First-principles data

Compound & Symmetry & Functional & Result \\
\hline
Ba$_{20}$As$_{11}$ & P$\bar{1}$, #2 & r2SCAN+rVV10 & average atomic basin volume of barium from Bader analysis 35.9 Å3; average atomic basin volume of arsenic from Bader analysis 52.0 Å3 \\
Sr$_{8}$MgCu$_{2}$ & C2/m, #12 & r2SCAN meta-GGA & average atomic basin volume of strontium from Bader analysis 32.3 Å3; average atomic basin volume of magnesium from Bader analysis 79.5 Å3; average atomic basin volume of copper from Bader analysis 58.2 Å3 \\